Calculated properties

crystal, symmetry, method, result
Zn2PCl2, C2/m, DFT (PBEsol), cell volume 406.6 Å³; number of atoms in the cell 20
tetragonal Hg2TeI2, P41212, r2SCAN+rVV10, cell volume 749.4 Å³; number of atoms in the cell 20
Au2GaBS4, I222, DFT (r2SCAN), cell volume 328.0 Å³; number of atoms in the cell 16
tetragonal Sc4CoNi3, P4/mmm, DFT (r2SCAN), cell volume (8 atoms) 124.7 Å³
cubic InGa3P4, Pm-3m, optB88-vdW, cell volume (8 atoms) 153.1 Å³
cubic Pb2Y2O7, Fd-3m, DFT (r2SCAN), cell volume 1215 Å³; number of formula units Z 8; volume per atom 13.81 Å³
tetragonal Fe4Co5, I4/mmm, DFT (r2SCAN), cell volume 204.5 Å³; number of formula units Z 2
orthorhombic MnRh2B, Pnma, DFT (r2SCAN), cell volume (Z = 4) 194.2 Å³
tetragonal ErIrSi3, I4mm, HSE12s, cell volume (10 atoms) 170.4 Å³
LaGa3Al2, P-3m1, MACE-MPA-0 (machine-learned potential), cell volume (6 atoms) 122.3 Å³; volume per atom 20.38 Å³
PtGe, P213, DFT (PBE), cell volume (Z = 4) 134.5 Å³
orthorhombic SnSi2, Imma, DFT (r2SCAN), cell volume 291.5 Å³; number of atoms in the cell 12
trigonal Ca2GeSe3, P-3m1, r2SCAN+rVV10, cell volume (6 atoms) 148.4 Å³
trigonal Cu2HfP2, P-3m1, DFT-LDA, cell volume (5 atoms) 72.68 Å³
AgAu2InSb2, P-4m2, DFT (r2SCAN), cell volume 143.0 Å³; number of atoms in the cell 6
Au5Si, P-62m, PET-OMat-S (machine-learned potential), cell volume 105.2 Å³; number of atoms in the cell 6
Cs2MgClI3, Immm, BEEF-vdW, cell volume (Z = 2) 618.3 Å³; volume per atom 44.16 Å³
PtPd3Ni2Si3, Amm2, PET-OMAD-S (machine-learned potential), cell volume 233.6 Å³; number of atoms in the cell 18
Zn2GeTe4, I-42m, HSE06+D3, cell volume (14 atoms) 406.0 Å³
SnAsSe3, R3m, r2SCAN+rVV10, "cell volume (hexagonal axes, Z = 3) 365.7 Å³"
monoclinic K2HSBr, P21/m, DFT (r2SCAN), cell volume (Z = 2) 283.6 Å³
MgHg7S2Te6, Pm, DFT (PBEsol), cell volume (16 atoms) 517.8 Å³; volume per atom 32.36 Å³
orthorhombic Ca3Zr2O7, Cmcm, r2SCAN+rVV10, cell volume 649.9 Å³; number of atoms in the cell 48
hexagonal Zr4AlC3, P63/mmc, DFT (r2SCAN), cell volume 244.5 Å³; number of atoms in the cell 16
tetragonal lanthanum monosulfide, I4/mmm, DFT (PBE), cell volume (Z = 2) 102.4 Å³
tetragonal Ca3Mg2Al, P4/mmm, BEEF-vdW, cell volume (Z = 1) 176.5 Å³
HfMoN2, P-3m1, DFT (r2SCAN), cell volume 43.61 Å³; number of atoms in the cell 4
orthorhombic UNb2O8, Cmm2, DFT (r2SCAN), cell volume (Z = 2) 341.7 Å³
monoclinic TlAcF6, P21/m, DFT (PBEsol), cell volume 222.1 Å³; number of formula units Z 2
rock-salt TaC, Fm-3m, DFT (r2SCAN), cell volume 89.04 Å³; number of atoms in the cell 8
monoclinic TaVNb2S10, Cm, BLYP, cell volume (Z = 2) 707.0 Å³
InGaN2, P3m1, DFT (PBE), cell volume 55.62 Å³; number of formula units Z 1; volume per atom 13.91 Å³